Simulation summary

Cs3AgSe2 (R-3c, rhombohedral) was studied in PBEsol, with HSE06's band energies, where its acoustic phonons' share of the electrons' resistance, to the nearest 5% equals 0.00 %, its momentum relaxation time of electrons equals 9 fs, its electron mobility from full matrix elements, along the best axis equals 54 cm²/(V s), its size of the Seebeck coefficient with 10¹⁸ electrons per cm³, by that model equals 380 μV/K, its electrons' density-of-states mass on HSE06's bands equals 0.38 mₑ and its electron mobility in the basal plane, where the crystal is tetragonal, trigonal or hexagonal equals 37 cm²/(V s).
Within PBEsol, with HSE06's band energies, AgCd2AlTe4 (I-4) (carriers: electrons) is found to have an acoustic phonons' share of the electrons' resistance, to the nearest 5% of 0.00 % and an electrons' density-of-states mass on HSE06's bands of 0.12 mₑ.